PbCuBS3 (P2_13, No. 198) by r2SCAN+rVV10 → unit cell volume 524.6 Å³, number of formula units Z 4